DFT results

PBEsol predicts that GaAlP2 (space group P3m1) has a C33 of 180.4 GPa, a C44 of 38.60 GPa, a VRH Poisson's ratio of 0.265, a Vickers hardness predicted by an empirical model of 7.214 GPa, a polycrystalline longitudinal sound velocity of 6.782 km s⁻¹ and a transverse elastic wave velocity in the polycrystal of 3.837 km s⁻¹.